Simulation summary

Crystal & Symmetry & System & Method & Remark & Result \\
\hline
HfP₂S₆ & #84 & T = 300 K & DFT-r2SCAN & - & median phonon MFP for thermal transport 44 nm; median speed of heat-carrying phonons 2.2 km s⁻¹; median lifetime of heat-carrying phonons 19 ps \\
CdZn₂Se₃ & #156 & under 1.5 GPa pressure & DFT-r2SCAN & - & atomic volume 24 Å^3/atom \\
V6CS2 & C2/m & neutral C vacancy, C-rich & DFT-r2SCAN & - & defect formation enthalpy ΔH_f 2.0 eV \\
orthorhombic lanthanum rhodate & - & Zr substituting for La (ZrLa) & r2SCAN with HSE06 band edges & further charges may be stable & number of unpaired electrons (q = +1) 0.00; number of unpaired electrons (q = 0) 1 \\
Ca(001) on TaN(001) (rock salt structure) & - & - & r2SCAN+rVV10 & - & equilibrium interfacial distance d_0 2.28 Å \\
HfZrTiPd4As4 & Pm & - & DFT-r2SCAN & - & elastic constant C46 0.0 GPa \\
Sr₂SnTe₄ & #40 & - & DFT-HSE06 & - & calculated band gap 1.5 eV \\
La₃CuGeSe₇ & #173 & - & r2SCAN+rVV10 & - & E(VB) − E(VB−1) 0.00 eV \\
Sc₆Sn₂O & #164 & - & DFT-r2SCAN & - & nearest-neighbour Sc–O distance 2.24 Å; nearest-neighbour Sc–Sn distance 3.15 Å \\
bixbyite In2O3 & Ia-3 & Mo on In's site next to interstitial F & DFT-HSE06 & Mo_In–F_i(+2) is lower with its parts further apart & double donor level (+2/+1) above E_v 1.84 eV; double donor level (+2/+1) below E_c 0.76 eV \\
Sr₄Pd₄Al & #86 & - & DFT-r2SCAN & - & maximum ρλ over the transport axes 41.2 ×10⁻¹⁶ Ω m² \\
MnAmO₃ & #62 & - & r2SCAN+U & - & average QTAIM charge of Mn 1.79 e; average QTAIM charge of Am 2.10 e; average QTAIM charge of O -1.30 e \\